Computed values

C46H54Si2 (P-1) / r2SCAN+D3(BJ) (remark: doubtful: the cell isn't fully relaxed) / volume of the unit cell: 933.3 Å³ / number of formula units Z: 1 / volume per atom: 9.150 Å³
Cs3SbS2F4 (C2, No. 5) / r2SCAN / unit cell volume (20 atoms): 535.2 Å³